Computed values

We ran r²SCAN on Au3 La1 Sn2 [Immm, No. 71] and found that its permittivity at 633 nm (ε1) is -12 and its permittivity at 633 nm (ε2) is 20.
We ran SevenNet-0 (machine-learned potential) on As2 Cu1 Sb1 [I$\bar{4}$2d, No. 122] and found that its volume is 25.0 Å³ per atom.
When B4 Mo1 Th1 [Cmmm, No. 65] is calculated with r²SCAN, the calculated band gap with spin-orbit coupling is 0.00 eV.
When Ag3(SeO4)F [P-43m] is calculated with r²SCAN, the highest phonon frequency is 853 cm-1, the highest longitudinal phonon frequency at gamma is 849 cm-1, the mean phonon frequency is 262 cm-1, the Debye temperature of the mean phonon frequency is 502 K, the widest phonon gap is 389 cm-1 and the zero point energy is 48.7 meV/atom.
We ran GGA-PBEsol on B2 Ba1 O6 Pb1 [R$\bar{3}$, No. 148] (+3% biaxial strain in (10$\bar{1}$0), no Poisson relaxation) and found that its lowest optical phonon at the zone centre (negative if imaginary) is 68.83 cm⁻¹, its mean electronic relative permittivity is 4.098 and its long-wavelength refractive index (mean over directions) is 2.024.
When Na3 Np1 S6 Y2 [C2/m, No. 12] is calculated with r2SCAN shifted to the HSE06 gap, the refractive index at long wavelengths is 2.24, the electronic permittivity is 5.01, the refractive index at 589 nm is 2.45, the birefringence at long wavelengths is 0.210, the birefringence at 589 nm is 0.445 and the onset of direct absorption at 1 per μm is 2.23 eV.
We ran GW (G0W0@HSE06) on stannite Cu$_2$HgSiTe$_4$ and found that its quasiparticle weight at valence top is 0.76 and its quasiparticle weight at conduction bottom is 0.79.
We ran PET-MAD-S 1.6 (machine-learned potential) on Mg1 N4 W1 Zn2 [I$\bar{4}$2m, No. 121] and found that its volume is 12.3 Å³ per atom.
We ran r²SCAN on Ca8AuGa2 [C2/m] and found that its elastic constant (C11) is 42.5 GPa, its elastic constant (C12) is 18.8 GPa, its elastic constant (C13) is 17.5 GPa, its elastic constant (C22) is 58.0 GPa, its elastic constant (C23) is 20.4 GPa and its elastic constant (C33) is 49.3 GPa.
We ran r²SCAN on Ag1 In1 La1 [P$\bar{6}$m2, No. 187] and found that its plasma frequency is 3.67 eV, its rms Fermi velocity is 5.00 ×10⁵ m/s, its resistivity times mean free path is 19.7 ×10⁻¹⁶ Ω m², its lowest plasma frequency is 3.00 eV, its highest plasma frequency is 4.73 eV and its resistivity times mean free path along best axis is 11.2 ×10⁻¹⁶ Ω m².
When Bi3 Cl5 O10 Te4 [C2/m, No. 12] is calculated with r2SCAN+rVV10 (remark: has imaginary modes; without LO-TO splitting), the highest zone-center phonon is 828 cm⁻¹.
When the point defect Zn$_{Li}$ in Li4 O5 U1 [I4/m, No. 87] is calculated with r2SCAN with HSE06 band edges (remark: further charges may be stable), the transition level above valence band (+1/0) is 2.82 eV and the transition level below conduction band (+1/0) is 1.21 eV.
We ran PBEsol+D3(BJ) on Sn [Pm-3m] and found that its bulk modulus is 61 GPa. In experiments on Sn (tetragonal, I41/amd), the bulk modulus is 55.4 GPa (298 K).
When corundum-type Ti2O3 [R-3c] is calculated with MACE-MPA-0 (a learned potential that was trained on PBE), at its own relaxed structure and not DFT's, the formation energy is -2.82 eV per atom. Measurements on it find a formation enthalpy of -1520.9 kJ/mol (β, 298 K).
When As2 Ca1 Ni2 Zr1 [P6$_3$/mmc, No. 194] is calculated with r²SCAN, the permittivity at 633 nm (ε1) is 1.9 and the permittivity at 633 nm (ε2) is 13.
When Mg1 Rh2 Zr1 [Fm$\bar{3}$m, No. 225] is calculated with r²SCAN (remark: metallic, and in good metals electrons carry most of the heat), the bulk over shear modulus is 2.31, the longitudinal sound speed is 5.58 km/s, the transverse sound speed is 2.92 km/s, the mean sound speed is 3.27 km/s, the Debye temperature is 385 K and the minimum lattice thermal conductivity is 1.0 W/(m K).
We ran r2SCAN+rVV10 on Cd3ZnTe4 [I-42m] and found that its magnetic moment is 0.00 μB per atom.